First-principles data

Compound	Symmetry	System	experimental value	Method	Remark	Result
HgIn2Te4	I-42m	-	bulk modulus 29.9 GPa (defect stannite, single crystal, 77 K, ultrasonic)	r²SCAN+D3	-	bulk elastic modulus 29 GPa
lithium hexachloroniobate	R3̄, rhombohedral	substitutional magnesium on the lithium site	-	r²SCAN+rVV10 with HSE06 band edges	further charges may be stable; The perfect crystal gains by a distortion that a defect or a carrier set off in another calculation, so it is probably unstable at 0 K, and these numbers are for the undistorted form	unpaired electron number in the q = +1 state 0.00; unpaired electron number in the q = 0 state 1
Ti₂AlCa₃Si₃O₁₄F	P1̄, triclinic	-	-	r²SCAN	-	heat of formation -3.4 eV per atom
CuZnTiP₃O₁₂	R3c, rhombohedral	neutral vacancy on the copper sublattice, Cu-rich growth conditions	-	r²SCAN	ends as Zn on Cu's site beside a vacancy of Zn	formation energy E_f 5.0 eV